When WO3 (P4/nmm) is calculated with r2SCAN+rVV10, the unit cell volume is 110.7 Å³, the number of atoms in the cell is 8 and the volume per atom is 13.84 Å³. We ran MACE-MPA-0 (machine-learned potential) on diplatinum silicide (Pt2Si) (I4/mmm, No. 139) (remark: doubtful) and found that its unit cell volume (6 atoms) is 93.68 Å³. We ran PBEsol+D3(BJ) on 2H β-gallium selenide and found that its cell volume (8 atoms) is 185.9 Å³. We ran r2SCAN+rVV10 on Ca2Cl7Cs2Rb (I4/mmm, No. 139) and found that its volume of the conventional unit cell (24 atoms) is 785.5 Å³. We ran MACE-MPA-0 (machine-learned potential) on SrPbTiSnO6 (Pmmm) and found that its volume of the unit cell (10 atoms) is 131.2 Å³. When germanium dioxide (GeO2) (Pccn, No. 56) is calculated with r²SCAN, the unit-cell volume (24 atoms) is 385.3 Å³ and the volume per atom is 16.06 Å³. When Ag3PO4 (I-42m) is calculated with DFT-LDA, the volume of the conventional unit cell (16 atoms) is 214.4 Å³. When InSbSe3 (P21/m, No. 11) is calculated with r2SCAN+rVV10, the cell volume (10 atoms) is 269.1 Å³ and the volume per atom is 26.91 Å³.